DFT results

Cu2CaS2 (P-3m1) / r²SCAN / rms displacement of S along one axis at 0 K: 5.0 pm / rms displacement of S along one axis at 300 K: 8.6 pm / rms displacement of Ca along one axis at 0 K: 5.0 pm / rms displacement of Ca along one axis at 300 K: 8.9 pm / rms displacement of Cu along one axis at 0 K: 5.5 pm / rms displacement of Cu along one axis at 300 K: 12.6 pm